Simulation summary

LiSbO2 (C2/c) by r2SCAN+rVV10 => net magnetization 0.00 μ_B/atom
MnScInF6 (P312) by r2SCAN+U => net magnetization 0.56 μ_B/atom
TiAl2Si (I4/mmm) by DFT (r2SCAN) => net magnetization 0.00 μ_B/atom
Al4SiC4 (P6_3mc) by r2SCAN+rVV10 => net magnetization 0.00 μ_B/atom